When Bi3Sn9Ba4 (space group P63/mmc) is calculated with DFT-r2SCAN, the hull distance is 39 meV per atom, the E_coh is 3.29 eV per atom, the N(EF) is 0.44 per eV per atom, the bare Sommerfeld coefficient is 16.6 mJ/(mol K²), the crystallographic density Dx is 7.05 g/cm^3 and the DFT+SOC formation energy is -0.515 eV per atom.
We ran DFT-r2SCAN on Au4RhSc5 (space group P4/mmm) and found that its hull distance is 17 meV per atom, its E_coh is 4.81 eV per atom, its N(EF) is 0.60 per eV per atom, its bare Sommerfeld coefficient is 14.2 mJ/(mol K²), its crystallographic density Dx is 9.85 g/cm^3 and its DFT+SOC formation energy is -0.912 eV per atom.
We ran DFT-r2SCAN on BiPd6Ba2As (space group R-3m) and found that its hull distance is 62 meV per atom, its E_coh is 3.99 eV per atom, its N(EF) is 0.53 per eV per atom, its bare Sommerfeld coefficient is 12.6 mJ/(mol K²), its crystallographic density Dx is 8.40 g/cm^3 and its DFT+SOC formation energy is -0.597 eV per atom.
We ran DFT-r2SCAN on PdRh4Nb5 (space group P4/mmm) and found that its hull distance is 13 meV per atom, its E_coh is 6.23 eV per atom, its N(EF) is 0.80 per eV per atom, its bare Sommerfeld coefficient is 18.8 mJ/(mol K²) and its crystallographic density Dx is 10.37 g/cm^3.
We ran DFT-r2SCAN on Pd14VTi (space group P4/mmm) and found that its hull distance is 23 meV per atom, its E_coh is 4.44 eV per atom, its N(EF) is 1.00 per eV per atom, its bare Sommerfeld coefficient is 37.6 mJ/(mol K²) and its crystallographic density Dx is 11.16 g/cm^3.
We ran DFT-r2SCAN on CaAu4As2 (space group R-3m) and found that its hull distance is 128 meV per atom, its E_coh is 3.38 eV per atom, its N(EF) is 0.12 per eV per atom, its bare Sommerfeld coefficient is 2.03 mJ/(mol K²), its crystallographic density Dx is 11.58 g/cm^3 and its DFT+SOC formation energy is -0.302 eV per atom.
We ran DFT-r2SCAN on ZrAuSn2 (space group P4/mmm) and found that its hull distance is 129 meV per atom, its E_coh is 4.21 eV per atom, its N(EF) is 0.47 per eV per atom, its bare Sommerfeld coefficient is 4.44 mJ/(mol K²), its crystallographic density Dx is 10.27 g/cm^3 and its DFT+SOC formation energy is -0.308 eV per atom.
When ZnZr4As (space group P4/mcc) is calculated with DFT-r2SCAN, the hull distance is 52 meV per atom, the E_coh is 5.13 eV per atom, the N(EF) is 0.76 per eV per atom, the bare Sommerfeld coefficient is 10.74 mJ/(mol K²) and the crystallographic density Dx is 7.02 g/cm^3.
We ran DFT-r2SCAN on Cu2CaTl3F9 (space group P-3m1) and found that its hull distance is 47 meV per atom, its E_coh is 3.93 eV per atom, its N(EF) is 0.10 per eV per atom, its bare Sommerfeld coefficient is 3.5 mJ/(mol K²), its crystallographic density Dx is 7.11 g/cm^3 and its DFT+SOC formation energy is -2.290 eV per atom.
We ran DFT-r2SCAN on RuNiSc (space group Imma) and found that its hull distance is 0.0 meV per atom, its E_coh is 5.44 eV per atom, its N(EF) is 0.81 per eV per atom, its bare Sommerfeld coefficient is 5.76 mJ/(mol K²) and its crystallographic density Dx is 7.66 g/cm^3.
We ran DFT-r2SCAN on Ce2Pd3Ge5 (space group Ibam) and found that its hull distance is 0.0 meV per atom, its E_coh is 4.74 eV per atom, its N(EF) is 0.42 per eV per atom, its bare Sommerfeld coefficient is 9.8 mJ/(mol K²) and its crystallographic density Dx is 8.33 g/cm^3.
When Ga6Zr2Y (space group P6/mmm) is calculated with DFT-r2SCAN, the hull distance is 65 meV per atom, the E_coh is 4.24 eV per atom, the N(EF) is 0.29 per eV per atom, the bare Sommerfeld coefficient is 6.21 mJ/(mol K²) and the crystallographic density Dx is 6.85 g/cm^3.
We ran DFT-r2SCAN on Sn3Pd12Co (space group P4/mmm) and found that its hull distance is 27 meV per atom, its E_coh is 4.34 eV per atom, its N(EF) is 0.46 per eV per atom, its bare Sommerfeld coefficient is 17.3 mJ/(mol K²), its crystallographic density Dx is 11.26 g/cm^3 and its DFT+SOC formation energy is -0.355 eV per atom.
We ran DFT-r2SCAN on Hf2TiSe4 (space group C2/m) and found that its hull distance is 24 meV per atom, its E_coh is 5.32 eV per atom, its N(EF) is 0.38 per eV per atom, its bare Sommerfeld coefficient is 6.23 mJ/(mol K²), its crystallographic density Dx is 7.93 g/cm^3 and its DFT+SOC formation energy is -1.385 eV per atom.
We ran DFT-r2SCAN on Mn8La21C12Sb7 (space group Fm-3m) and found that its hull distance is 0.0 meV per atom, its E_coh is 5.24 eV per atom, its N(EF) is 0.50 per eV per atom, its bare Sommerfeld coefficient is 56.6 mJ/(mol K²), its crystallographic density Dx is 6.31 g/cm^3 and its DFT+SOC formation energy is -0.707 eV per atom.
We ran DFT-r2SCAN on Sn2Ag4La3 (space group C2/m) and found that its hull distance is 32 meV per atom, its E_coh is 3.86 eV per atom, its N(EF) is 0.28 per eV per atom, its bare Sommerfeld coefficient is 5.94 mJ/(mol K²), its crystallographic density Dx is 7.58 g/cm^3 and its DFT+SOC formation energy is -0.552 eV per atom.
We ran DFT-r2SCAN on Ti3Zn2Ga4 (space group C2/m) and found that its hull distance is 66 meV per atom, its E_coh is 3.54 eV per atom, its N(EF) is 0.33 per eV per atom, its bare Sommerfeld coefficient is 6.93 mJ/(mol K²) and its crystallographic density Dx is 6.72 g/cm^3.
We ran DFT-r2SCAN on Sn2In4Mg5 (space group Pbam) and found that its hull distance is 87 meV per atom, its E_coh is 2.33 eV per atom, its N(EF) is 0.38 per eV per atom, its bare Sommerfeld coefficient is 9.8 mJ/(mol K²), its crystallographic density Dx is 5.16 g/cm^3 and its DFT+SOC formation energy is -0.088 eV per atom.
We ran DFT-r2SCAN on Sn2Rh4Ca3 (space group C2/m) and found that its hull distance is 86 meV per atom, its E_coh is 4.41 eV per atom, its N(EF) is 0.61 per eV per atom, its bare Sommerfeld coefficient is 12.87 mJ/(mol K²), its crystallographic density Dx is 6.48 g/cm^3 and its DFT+SOC formation energy is -0.569 eV per atom.
When Ga6CuRhBa2 (space group R-3m) is calculated with DFT-r2SCAN, the hull distance is 66 meV per atom, the E_coh is 3.52 eV per atom, the N(EF) is 0.41 per eV per atom, the bare Sommerfeld coefficient is 9.8 mJ/(mol K²) and the crystallographic density Dx is 6.49 g/cm^3.
When Zn3IrLa (space group Cmcm) is calculated with DFT-r2SCAN, the hull distance is 52 meV per atom, the E_coh is 3.55 eV per atom, the N(EF) is 0.47 per eV per atom, the bare Sommerfeld coefficient is 5.50 mJ/(mol K²), the crystallographic density Dx is 9.21 g/cm^3 and the DFT+SOC formation energy is -0.446 eV per atom.
When La8PTe4S3 (space group R-3m) is calculated with r2SCAN+rVV10, the hull distance is 0.0 meV per atom, the E_coh is 5.64 eV per atom, the N(EF) is 0.35 per eV per atom, the bare Sommerfeld coefficient is 13.0 mJ/(mol K²), the crystallographic density Dx is 6.13 g/cm^3 and the DFT+SOC formation energy is -2.095 eV per atom.
We ran DFT-r2SCAN on Fe4Ir3Pd (space group Pmmm) and found that its hull distance is 28 meV per atom, its E_coh is 5.68 eV per atom, its N(EF) is 0.46 per eV per atom, its bare Sommerfeld coefficient is 8.72 mJ/(mol K²), its crystallographic density Dx is 14.02 g/cm^3 and its DFT+SOC formation energy is -0.155 eV per atom.
We ran DFT-r2SCAN on RuTaZr (space group Cmcm) and found that its hull distance is 26 meV per atom, its E_coh is 7.11 eV per atom, its N(EF) is 0.40 per eV per atom, its bare Sommerfeld coefficient is 2.79 mJ/(mol K²), its crystallographic density Dx is 11.74 g/cm^3 and its DFT+SOC formation energy is -0.461 eV per atom.
We ran DFT-r2SCAN on ScPt3Si2 (space group C2/m) and found that its hull distance is 52 meV per atom, its E_coh is 6.08 eV per atom, its N(EF) is 0.41 per eV per atom, its bare Sommerfeld coefficient is 5.82 mJ/(mol K²), its crystallographic density Dx is 11.86 g/cm^3 and its DFT+SOC formation energy is -0.986 eV per atom.
In the lab, Co2B (I4/mcm) shows a Sommerfeld coefficient of 13.401 mJ/(mol K²) and a density of 8100 kg/m³, or 8.1 g/cm³. When Co2B (space group I4/mcm) is calculated with DFT-r2SCAN, the hull distance is 9 meV per atom, the E_coh is 5.40 eV per atom, the N(EF) is 0.41 per eV per atom, the bare Sommerfeld coefficient is 2.91 mJ/(mol K²) and the crystallographic density Dx is 8.28 g/cm^3.
We ran DFT-r2SCAN on Pd4Zr3P4 (space group Immm) and found that its hull distance is 83 meV per atom, its E_coh is 5.27 eV per atom, its N(EF) is 0.28 per eV per atom, its bare Sommerfeld coefficient is 7.3 mJ/(mol K²) and its crystallographic density Dx is 7.77 g/cm^3.
We ran DFT-r2SCAN on Pd9ScCa2 (space group P4/mmm) and found that its hull distance is 33 meV per atom, its E_coh is 4.40 eV per atom, its N(EF) is 0.67 per eV per atom, its bare Sommerfeld coefficient is 19.1 mJ/(mol K²) and its crystallographic density Dx is 9.01 g/cm^3.
We ran DFT-r2SCAN on Ti2TaRu (space group P4/mmm) and found that its hull distance is 41 meV per atom, its E_coh is 6.30 eV per atom, its N(EF) is 0.90 per eV per atom, its bare Sommerfeld coefficient is 8.48 mJ/(mol K²), its crystallographic density Dx is 9.84 g/cm^3 and its DFT+SOC formation energy is -0.398 eV per atom.
We ran DFT-r2SCAN on Mn2HfSi2 (space group I4/mmm) and found that its hull distance is 18 meV per atom, its E_coh is 4.99 eV per atom, its N(EF) is 0.38 per eV per atom, its bare Sommerfeld coefficient is 4.55 mJ/(mol K²), its crystallographic density Dx is 8.06 g/cm^3 and its DFT+SOC formation energy is -0.558 eV per atom.
When Al6YSr (space group Pmm2) is calculated with DFT-r2SCAN, the hull distance is 100 meV per atom, the E_coh is 3.71 eV per atom, the N(EF) is 0.41 per eV per atom, the bare Sommerfeld coefficient is 7.76 mJ/(mol K²) and the crystallographic density Dx is 3.28 g/cm^3.
We ran r2SCAN+rVV10 on SrBaSb (space group F-43m) and found that its hull distance is 98 meV per atom, its E_coh is 3.34 eV per atom, its N(EF) is 0.52 per eV per atom, its bare Sommerfeld coefficient is 3.66 mJ/(mol K²), its crystallographic density Dx is 4.49 g/cm^3 and its DFT+SOC formation energy is -1.023 eV per atom.